Simulation summary

1. Nb2O5 (P2/m): optB88-vdW volume of the conventional unit cell 99.14 Å³, number of formula units Z 1
2. Hg2CdMgSe4 (I-42m): r²SCAN volume of the conventional unit cell 456.9 Å³, number of formula units Z 2, volume per atom 28.56 Å³
3. Sb4Te3 (R-3m): SCAN+rVV10 volume of the conventional unit cell (hexagonal axes, Z = 6) 1312 Å³, volume per atom 31.25 Å³
4. chalcopyrite ZnSiP2: LDA volume of the conventional unit cell (16 atoms) 293.0 Å³, volume per atom 18.31 Å³
5. Mg5HgS3Se3 (P3m1): r²SCAN volume of the conventional unit cell 300.0 Å³, number of atoms in the cell 12
6. FeLaO3 (Pm-3m): GGA-PBEsol volume of the conventional unit cell 55.20 Å³, number of atoms in the cell 5
7. paraelectric Al2BaO4: HSE volume of the conventional unit cell (Z = 2) 208.9 Å³
8. Ru2CaB2 (Fddd): r²SCAN volume of the conventional unit cell (40 atoms) 578.8 Å³